DFT results

| compound | space group | system | theory | remark | result |
|---|---|---|---|---|---|
| Ba2Zr7O16 | R-3 | K substituting for Ba (KBa), at the allowed chemical potentials that minimize its formation energy | r2SCAN with HSE06 band edges | further charges may be stable | ΔEf(q = -1) with the Fermi energy at the VBM 1.87 eV |
| Mg4TiN4 | P-1 | (10-1) surface, ending in Mg over N, Mg, N, Mg and MgN, from the bulk band edges | HSE06 | - | surface electron affinity χ 1.99 eV |
| Sr2Rh | Fm-3m | - | PBEsol | - | average volume per atom 31.0 Å3/atom |
| AgIrS2 | P2_1/m | T = 300 K | r2SCAN | - | lattice component of thermal conductivity (κl) 11 W m-1 K-1; lattice contribution to thermal conductivity in the isotopically pure limit 12 W m-1 K-1; phonon thermal conductivity for a grain size of 100 nm 8.2 W m-1 K-1; lattice thermal diffusivity 6.1 mm²/s; constant-volume volumetric heat capacity ρc_v 1.87 MJ/(m³ K); Cv-weighted anharmonic phonon linewidth as % of frequency 6.0 |
| Rb3Fe2Cl9 | P-3m1 | - | r2SCAN+U+rVV10 shifted to the HSE06 gap | - | refractive index extrapolated to infinite wavelength 1.91; high-frequency dielectric constant 3.64; real refractive index (589 nm) 2.02; Δn (long-wavelength limit) 0.017; birefringence at a wavelength of 589 nm 0.028; Abbe number (νd) 8.4 |
| M-dysprosium tantalate | - | T = 300 K | r2SCAN | - | ω at 50% κph accumulation 66 cm^-1; ω at 90% κph accumulation 281 cm^-1 |
| NbW2Se2S4 | R3m | - | r2SCAN+rVV10 | - | distance between the nearest tungsten and sulfur atoms 2.43 angstrom; distance between the nearest niobium and selenium atoms 2.56 angstrom |
| Hg3CdO4 | P-43m | - | HSE06 with spin-orbit coupling | - | HSE06 band gap including spin–orbit coupling 0.10 eV; signed inversion gap at the HSE06 level (positive if normal, negative if inverted) -0.60 eV; topologically nontrivial band gap calculated with HSE06 0.10 eV |